First-principles data

- ordered In0.5Al0.5Sb [I-42d], holes: r²SCAN + spin-orbit coupling (remark: The undoped crystal's own electrons and holes change the coefficient by 10 μV/K or more up to 10¹⁸ per cm³ at 900 K, and the second set's often at heavier doping and lower temperature too. Those values hang on the gap, and on giving electrons and holes the same relaxation time. r2SCAN usually makes a gap too narrow. HSE06 gives these bands a gap of 1.15 eV) peak τ-scaled power factor σS²/τ at 900 K under the constraint abs(S) ≥ 100 μV K⁻¹ 31 ×10¹⁰ W/(m K² s)
- SeS2 [C2]: DFT (r2SCAN) (remark: signs depend on the cell's orientation) second harmonic generation (SHG) coefficient d22 -95.6 pm/V, second harmonic generation (SHG) coefficient d16 44.2 pm/V, second harmonic generation (SHG) coefficient d23 -15.1 pm/V, second harmonic generation (SHG) coefficient d14 -2.67 pm/V
- GaNb4Te4Se4 [R3m]: r²SCAN+rVV10 atomic volume 25.4 Å³ per atom
- NaCdSb [Pnma]: HSE06 + spin-orbit coupling ni at 300 K 1.1e+15 per cm³, ni at 600 K 2.8e+17 per cm³, ni at 900 K 2.6e+18 per cm³
- Na2MgZr2Se6 [C2/m]: r²SCAN+rVV10 mh* along b 0.41 mₑ, hole mass along the a-axis 0.41 mₑ, out-of-plane hole effective mass (⊥ ab) 6.8 mₑ
- BaCa4Se5 [C2/m], electrons: r²SCAN + spin-orbit coupling Seebeck coefficient S at T = 300 K and doping concentration 1e+18 cm⁻³ -490 uV/K, Seebeck coefficient S at T = 300 K and doping concentration 1e+19 cm⁻³ -297 uV/K, Seebeck coefficient S at T = 300 K and doping concentration 1e+20 cm⁻³ -126 uV/K, Seebeck coefficient S at T = 300 K and doping concentration 1e+21 cm⁻³ -31 uV/K
- RuFeSi(100) slab [Cmcm], 3.8 Å thick layer: hybrid DFT (HSE06) net spin moment 1.22 μB/atom
- Dy2Be2GeO7 [P-42_1m]: r²SCAN shifted to the HSE06 gap index of refraction at 589 nm for light polarized perpendicular to the c-axis 1.86, nc(589 nm) 1.83